Simulation summary

## Zr2InSe4 (space group P2/m, #10)
r2SCAN results
total magnetic moment: 0.00 μB/formula unit